Calculated properties

Nb₂Mo₃N₅ [No. 187] by PBEsol → N(E) within ~0.2 eV of E_F 0.388 states/eV per atom, modulus of rigidity (Hill average) 200.6 GPa, modulus of elasticity (Hill average) 507.7 GPa, elastic stiffness c11 633.4 GPa, elastic stiffness c12 185.9 GPa, elastic stiffness c13 214.6 GPa
Ge₃TeSe₂ [No. 156], F substitutional on Se (F_Se), 1c position, (x, y, z) = (2/3, 1/3, 0.12) by r2SCAN+rVV10 with HSE06 band edges (remark: further charges may be stable) → ZPL (h⁺ capture at q = -1) 0.45 eV, reorganization energy for hole capture by the q = -1 defect 0.26 eV, average phonon energy for hole capture in charge state -1 13 meV, lower bound on the Huang–Rhys factor S for hole capture in charge state -1 19.6, classical barrier for nonradiative hole capture in charge state -1 0.03 eV
Hg2Cr2O8·H2O [C2/c] by r2SCAN+rVV10 shifted to the HSE06 gap → n_∞ 2.16, electronic contribution to the dielectric constant 4.67, index of refraction n for 589 nm light 2.26, Δn (long-wavelength limit) 0.114, optical anisotropy Δn (589 nm) 0.122, Abbe number V_d 15
Cs₂LaScCd₂S₆ [No. 38], 2/2 SL by r2SCAN → energy at which optical absorption first reaches 10 per micrometre 3.164 eV, spectral reflectance at 589 nm 17.48 %, index of refraction n for 589 nm light 2.437, imaginary refractive index (589 nm) 0.000, index of refraction n for 193 nm light 2.065, imaginary refractive index (193 nm) 1.334